Calculated properties

As1 Te4 Y5 (I4/mmm, no. 139) was studied in r2SCAN+rVV10, where its absorption of a small sphere in water (400 to 700 nm) equals 14 μm²/μm³ and its absorption of a small sphere in water (700 to 1350 nm) equals 17 μm²/μm³.

ZrAl3-type Pd3In (I4/mmm, no. 139) was studied in r2SCAN, where its absorption of a small sphere in water (400 to 700 nm) equals 18 μm²/μm³ and its absorption of a small sphere in water (700 to 1350 nm) equals 3.2 μm²/μm³.